Simulation summary

According to r²SCAN, Ti3SnO8 [P2] has a volume of the conventional unit cell (Z = 1) of 127.8 Å³.
At the r²SCAN+SOC level, AlTeZr3 [Cmcm, No. 63] shows a volume of the conventional unit cell of 490.0 Å³, a number of atoms in the cell of 20 and a volume per atom of 24.50 Å³.
At the r²SCAN level, GeLa2Pd2 [P4/mbm, No. 127] shows a volume of the conventional unit cell (10 atoms) of 234.8 Å³.
According to PET-OMAD-S (machine-learned potential), IrKO2 [P63/mmc, No. 194] has a volume of the conventional unit cell of 101.2 Å³ and a number of atoms in the cell of 8.
At the DFT-LDA level, CdPtF6 [R-3] shows a volume of the conventional unit cell (hexagonal axes) of 289.8 Å³ and a number of formula units Z of 3.
According to r²SCAN, GaGe3La2Pd4 [P4mm, No. 99] has a volume of the conventional unit cell (10 atoms) of 195.4 Å³.
According to GGA-PBEsol, CsO [Immm, No. 71] has a volume of the conventional unit cell of 203.1 Å³ and a number of atoms in the cell of 8.
At the DFT-LDA level, zinc-blende InP [F-43m] shows a volume of the conventional unit cell of 200.9 Å³ and a number of formula units Z of 4.
At the PET-OMAD-S (machine-learned potential) level, RuZr2 [I4/mmm, No. 139] shows a volume of the conventional unit cell (Z = 2) of 110.5 Å³.
At the r²SCAN level, Mg2N5NbTi2 [P63mc, No. 186] shows a volume of the conventional unit cell of 198.4 Å³ and a number of atoms in the cell of 20.
According to GGA-PBEsol, Ge2W [I4/mmm, No. 139] has a volume of the conventional unit cell (Z = 2) of 89.60 Å³.
According to MACE-MPA-0 (machine-learned potential), BiC2InNb4 [P-6m2, No. 187] has a volume of the conventional unit cell (Z = 1) of 131.1 Å³.